Computed values

Compound & Symmetry & Case & Method & Remark & Result \\
\hline
Cs$_{4}$TlCa$_{3}$Br$_{12}$ & Im-3m & - & r2SCAN+rVV10 & - & E$_{f}$ -2.0 eV/atom \\
C12H16K2MgN12O16 & C2/m & - & r2SCAN+rVV10 & - & abs(C$_{Q}$) for Mg 3.08 MHz; highest Mg NQR frequency 0.902 MHz \\
Y$_{6}$C$_{2}$NO$_{3}$ & C2/m & P = 2 GPa & DFT (LDA) & - & DOS within ~0.4 eV of E$_{F}$ 0.138 states/eV per atom \\
ZnAl31As31Po & R3m & - & r2SCANh & - & E$_{f}$ -0.6 eV/atom \\
non-crystalline Si$_{0.56}$Ge$_{0.36}$Ca$_{0.08}$O$_{1.92}$ & - & - & r2SCAN+rVV10 & a learned potential made the glass & clamped-ion relative permittivity 2.43; static permittivity ε$_{s}$ 5.46 \\
VCoRhZn & P4mm & - & DFT (r2SCAN) & - & V 3d orbital occupancy per atom 3.9; mean energy of the filled vanadium 3d states measured from the Fermi level -2.56 eV; Co 3d orbital occupancy per atom 7.8; mean energy of the filled cobalt 3d states measured from the Fermi level -2.51 eV; Rh 4d orbital occupancy per atom 8.4; mean energy of the filled rhodium 4d states measured from the Fermi level -3.21 eV \\
Y2O2Se & I4/mmm & - & r2SCAN+rVV10 & - & compression modulus 93 GPa \\
ZnHfN2 & P3m1 & holes & HSE06 with spin–orbit coupling & - & max. power factor/τ (Seebeck magnitude ≥ 100 μV/K, T = 300 K) 7.4 ×10¹⁰ W/(m K² s); max. power factor/τ (Seebeck magnitude ≥ 100 μV/K, T = 600 K) 26 ×10¹⁰ W/(m K² s) \\
PrNi4As2 & P42/mnm & - & r2SCAN, harmonic & - & upper limit of the r2SCAN phonon spectrum 255 cm⁻¹; lowest cell-doubling phonon frequency (r2SCAN, negative if imaginary) 63 cm⁻¹; upper-to-lower edge frequency ratio of the lowest phonon band gap (r2SCAN, 1 if no gap) 1; C$_{V}$ per unit volume at 298 K (r²SCAN, harmonic) 2.686 MJ/(m³·K) \\
α-zinc pyrovanadate & - & $\mathrm{H_{i}}$ & r2SCAN with HSE06 band edges & - & zero-phonon line energy E$_{ZPL}$ for capture of a hole by the defect with charge 0 2.73 eV; reorganization energy for hole capture by the q = 0 defect 0.70 eV; average phonon energy for hole capture in charge state 0 98 meV; PL peak position for radiative hole capture by the 0 charge state 2.03 eV \\
L12 FePt$_{3}$ & Pm-3m & $\mathrm{Sc_{Pt}}$, 4.17% Sc substitution & DFT (PBEsol) & not the ground state & DOS within ~0.4 eV of E$_{F}$ 1.021 states/eV per atom; spin polarization near the Fermi level -43.12 %; total spin magnetic moment of the cell 32.31 μB; maximum site-projected spin moment 3.227 μB \\
Au$_{2}$CuSi & Imm2 & - & DFT (r2SCAN) & - & density of states at the Fermi level with spin-orbit coupling 0.26 per eV per atom \\